DFT results

CuMn$_2$O$_4$ (Imma) | r2SCAN+U | density: 5.36 g/cm³ | energy above competing phases: 25 meV/atom | states at Fermi level: 0.01 per eV per atom; vs lab value: CuMn2O4 (Fd-3m): density 5270 kg/m³
ordered Cd$_{0.5}$Zn$_{0.5}$Se$_{0.5}$S$_{0.5}$ (R3m) | r²SCAN | density: 5.01 g/cm³ | energy above competing phases: 86 meV/atom | cohesive energy: 2.79 eV/atom